Calculated properties

With HSE06, we obtain for rhombohedral ZnNiO2 (#166) a total spin moment per formula unit of 0.00 μB.
With RPBE, we obtain for MgZn2-type GdRu2 a total spin moment per formula unit of 6.76 μB.
Calculations on VAu5BeSb3 (Pmm2) with r2SCAN+rVV10 yield a total spin moment per formula unit of 0.00 μB.
With r2SCAN+rVV10, we obtain for tetragonal RbAuI2 (#140) a total spin moment per formula unit of 0.00 μB.
Calculations on cubic Rb2Pb2O3 (#199) with r2SCAN+rVV10 yield a total spin moment per formula unit of 0.00 μB.
Calculations on monoclinic Cs4Rb2Mn2O7 (#14) with r2SCAN (remark: another spin order may be lower) yield a total spin moment per formula unit of 6.0 μB.
Calculations on tetragonal CrPt6Sn (#123) with r2SCAN yield a total spin moment per formula unit of 3.28 μB.
Calculations on orthorhombic Be2MoF6 (#38) with r2SCAN+U yield a total spin moment per formula unit of 0.00 μB.